According to r2SCAN meta-GGA, monoclinic AgCu2S2O10 [C2/m] (-3% uniaxial strain along [010], other dimensions held) has a strain energy per atom of 3.468 meV per atom and a stress along the uniaxial loading direction (positive for tension) of -2.494 GPa. According to r2SCAN meta-GGA, full-Heusler NbFe2Al (+2% biaxial strain in the (110) plane) has a strain energy per atom of 13.74 meV per atom and a mean in-plane stress (negative in compression) of 8.611 GPa. According to r2SCAN meta-GGA, Au (-3% uniaxial strain along [001]) (remark: doubtful: the k-mesh, or the interpolation on it, may be too coarse) has a strain energy per atom of -0.448 meV per atom and a stress along the uniaxial loading direction (positive for tension) of -0.385 GPa. At the r2SCAN meta-GGA level, CoRu5Sn6 [C2/m] (-1.2% biaxial strain in the (001) plane) (remark: doubtful) shows a strain energy per atom of 3.670 meV per atom and a mean in-plane stress (negative in compression) of -2.498 GPa. According to MACE-MPA-0 (machine-learned potential), cubic ordered BaZr0.5Ti0.5O3 [Fm-3m] (+0.75% uniaxial strain along [111]) has a strain energy per atom of 0.564 meV per atom and a stress along the uniaxial loading direction (positive for tension) of 1.682 GPa. At the DFT (PBEsol) level, ScAg2O4 [I41/a] (-0.75% uniaxial strain along [001]) shows a strain energy per atom of 0.421 meV per atom and a stress along the uniaxial loading direction (positive for tension) of -1.535 GPa. According to DFT (PBEsol), orthorhombic Cs2P2SO5 [Imm2] (-2% biaxial strain in the (001) plane) has a strain energy per atom of 1.870 meV per atom and a mean in-plane stress (negative in compression) of -0.656 GPa. At the SevenNet-0 (machine-learned potential) level, tetragonal Y2Ni4AlGe3 [P-4m2] (-3% uniaxial strain along [100]) shows a strain energy per atom of 3.245 meV per atom and a stress along the uniaxial loading direction (positive for tension) of -2.097 GPa.